First-principles data

DFT-r2SCAN predicts that triclinic Na6IrO6(O2) in P-1 has an energy above hull of 27 meV/atom, a cohesive energy of 3.71 eV/atom, a states at Fermi level of 0.28 per eV per atom, an unenhanced Sommerfeld coefficient of 10.1 mJ/(mol K²), a density of 4.15 g/cm³ and a formation energy with spin-orbit coupling of -1.295 eV/atom.